{"formula": "trigonal ZnCdEu2Ge2", "sg": "P3m1", "xc": "DFT (r2SCAN)", "conventional cell volume [Å³]": 141.9, "number of formula units Z": 1, "volume per atom [Å³]": 23.65}
{"formula": "orthorhombic WTaAgS4", "sg": "Cmcm", "xc": "r²SCAN+rVV10", "volume of the unit cell [Å³]": 1068, "number of formula units Z": 8, "volume per atom [Å³]": 19.08}
{"formula": "W4Ag", "sg": "I4/mmm", "xc": "MACE-MPA-0 (machine-learned potential)", "unit cell volume (Z = 2) [Å³]": 163.6}
{"formula": "orthorhombic AsGa2N3", "sg": "Imm2", "xc": "MACE-MPA-0+D3(BJ) (machine-learned potential)", "remark": "doubtful: it relaxed to a cell whose proportions differ from the given one's by over 8%", "cell volume (Z = 2) [Å³]": 155.4}
{"formula": "GaTaS2Se2", "sg": "Pm", "xc": "PBE+D3(BJ)", "volume of the unit cell (6 atoms) [Å³]": 131.5}
{"formula": "orthorhombic Au5AgSe3", "sg": "Imma", "xc": "r²SCAN+rVV10", "volume of the unit cell [Å³]": 763.6, "number of atoms in the cell": 36, "volume per atom [Å³]": 21.21}
{"formula": "tetragonal AgLi2PSe4", "sg": "I-42m", "xc": "r²SCAN+D4", "cell volume V (Z = 2) [Å³]": 365.3, "volume per atom [Å³]": 22.83}
{"formula": "monoclinic Bi3ScO6", "sg": "P2_1/c", "xc": "hybrid DFT (HSE06)", "conventional cell volume (20 atoms) [Å³]": 291.4}